Computed values

r2SCAN meta-GGA run on AsBO3Sr3 (P63/mmc) finished: lowest optical phonon at the zone centre (negative if imaginary) = 60.91 cm⁻¹, mean lattice thermal conductivity at 300 K = 2.898 W/(m K), lattice thermal conductivity across the c axis at 300 K = 3.029 W/(m K), lattice thermal conductivity along the c axis at 300 K = 2.637 W/(m K), mean lattice thermal conductivity at 300 K with a single isotope of each element = 2.941 W/(m K)